Task: estimate the r2SCAN+rVV10 result for tetragonal SnLaTe (P4/nmm).
Answer: volume per atom 31.4 Å3/atom